DFT results

Within r2SCAN+rVV10, Rb7NbAs4 in Pmn21 is found to have a hole mass along the a-axis of 1.5 mₑ, a mh* along b of 2.3 mₑ and an effective hole mass along the crystallographic c axis of 4.9 mₑ.